* monoclinic Zr2TiSe6 in No. 12, conduction electrons: HSE06+SOC highest power factor over relaxation time (300 K) 18 ×10¹⁰ W/(m K² s), highest power factor over relaxation time (600 K) 47 ×10¹⁰ W/(m K² s), highest power factor over relaxation time (900 K) 72 ×10¹⁰ W/(m K² s)